Calculated properties

Task: estimate the r2SCAN result for GaB₃N₄ [P-43m].
Answer: cell volume V 57.45 Å³ and number of atoms in the cell 8

Q: What does r²SCAN+rVV10 give for Rb₂MoCl₄Br₂ [I4/mmm]?
A: The cell volume V (Z = 2) is 516.7 Å³ and the volume per atom is 28.71 Å³.

Task: estimate the PBE result for ScGaN₂ [C2].
Answer: cell volume V 257.7 Å³ and number of formula units Z 6

Task: estimate the PBE result for LuTiO₃Cl [C2/m].
Answer: cell volume V 352.6 Å³ and number of formula units Z 4

Task: estimate the LDA result for mohite (dicopper tin trisulfide).
Answer: cell volume V 462.7 Å³ and number of atoms in the cell 24

Task: estimate the PBEsol result for hexagonal rhenium diboride.
Answer: cell volume V (Z = 2) 53.94 Å³

Q: What does optPBE-vdW give for HfSSe [C2/m]?
A: The cell volume V is 305.0 Å³ and the number of formula units Z is 4.

Task: estimate the HSE06 result for SrPtSi₃ [I4mm].
Answer: cell volume V (Z = 2) 183.7 Å³

Task: estimate the r²SCAN+rVV10 result for LaBiO2Te [C2/m].
Answer: cell volume V 419.4 Å³, number of formula units Z 4 and volume per atom 20.97 Å³

Task: estimate the PET-OMat-S (machine-learned potential) result for Mg4Be3S6Se [R3m].
Answer: cell volume V (hexagonal axes, 42 atoms) 827.7 Å³

Task: estimate the r2SCAN result for Ta₅Pt [P2/m].
Answer: cell volume V (Z = 1) 104.5 Å³

Q: What does r2SCAN give for W₂Ni₃IrCo₂ [Pm] (remark: doubtful: the cells may be in different spin or electronic states, so their differences needn't come from the stated change)?
A: The cell volume V is 96.37 Å³ and the number of atoms in the cell is 8.

Task: estimate the LDA result for Mg₆ZnAl [Amm2].
Answer: cell volume V (16 atoms) 312.8 Å³

Q: What does LDA give for Co₃PtSi₄ [R3]?
A: The cell volume V (hexagonal axes) is 269.1 Å³, the number of formula units Z is 3 and the volume per atom is 11.21 Å³.

Task: estimate the CHGNet 0.3.0 (machine-learned potential) result for tetragonal scheelite BiVO4 [I41/a].
Answer: cell volume V (24 atoms) 316.0 Å³

Task: estimate the r²SCAN+rVV10 result for SbTe [Fm-3m].
Answer: cell volume V (8 atoms) 246.1 Å³ and volume per atom 30.76 Å³

Q: What does r2SCAN give for ZnTiBr₆ [R-3]?
A: The cell volume V (hexagonal axes) is 634.7 Å³ and the number of atoms in the cell is 24.

Task: estimate the PBE result for Sr₂RuTiO₆ [P4/mmm].
Answer: cell volume V 122.7 Å³, number of atoms in the cell 10 and volume per atom 12.27 Å³

Q: What does r²SCAN+D3(BJ)-ATM give for TiRu₂RhAl₂ [P2/m]?
A: The cell volume V (Z = 1) is 81.25 Å³ and the volume per atom is 13.54 Å³.

Q: What does r2SCAN give for PtZn₄Tl₆S₄ [P3m1]?
A: The cell volume V (Z = 1) is 359.4 Å³ and the volume per atom is 23.96 Å³.

Q: What does r2SCAN give for Tc₂Si [I4/mmm]?
A: The cell volume V is 79.02 Å³ and the number of formula units Z is 2.

Q: What does PBE give for TlGaF4 [I-4m2]?
A: The cell volume V is 229.9 Å³ and the number of atoms in the cell is 12.

Task: estimate the PBEsol result for V₂PbGe [Pmmm].
Answer: cell volume V 66.26 Å³ and number of formula units Z 1

Q: What does r²SCAN0 give for SeO2 [P42/mbc]?
A: The cell volume V (Z = 8) is 354.2 Å³.

Q: What does PBEsol give for K₂NaLiZn₂O₄ [Cm]?
A: The cell volume V is 286.3 Å³, the number of formula units Z is 2 and the volume per atom is 14.31 Å³.

Q: What does r2SCAN give for VRh [Cmmm]?
A: The cell volume V (Z = 4) is 108.0 Å³ and the volume per atom is 13.50 Å³.

Q: What does optB88-vdW give for AlIn₂BN₄ [Cm]?
A: The cell volume V is 187.7 Å³, the number of formula units Z is 2 and the volume per atom is 11.73 Å³.

Task: estimate the LDA result for CaPtSi [P4/nmm].
Answer: cell volume V (6 atoms) 116.2 Å³

Q: What does PBE0 give for Cs₂Er₂W₂SiO₁₂ [P2₁2₁2₁]?
A: The cell volume V (76 atoms) is 1413 Å³ and the volume per atom is 18.59 Å³.

Task: estimate the PBEsol result for SnGe₄ [C2/m].
Answer: cell volume V 501.4 Å³ and number of formula units Z 4

Q: What does r2SCAN give for Na₃Li(SO₄)₂·6H₂O [R3c]?
A: The cell volume V (hexagonal axes) is 1816 Å³ and the number of atoms in the cell is 192.

Task: estimate the PBEsol result for NbTiB₄ [P6/mmm].
Answer: cell volume V (Z = 1) 52.34 Å³ and volume per atom 8.724 Å³